First-principles data

| Compound | Case | Functional | Energy relative to the unstrained cell [meV/atom] | Mean in-plane stress, positive in tension [GPa] |
|---|---|---|---|---|
| antifluorite Be2C | +1.6% (001) biaxial strain, out-of-plane dimension fixed | PET-OMAD-S (machine-learned potential) | 5.868 | 8.520 |